Calculations on fcc La (space group Fm-3m, #225) with PET-OMat-S (machine-learned potential) yield a unit cell volume (4 atoms) of 146.6 Å³.

Calculations on Y2Pt3PdSn2 (space group P3m1) with DFT-PBEsol yield a unit cell volume (Z = 1) of 157.6 Å³.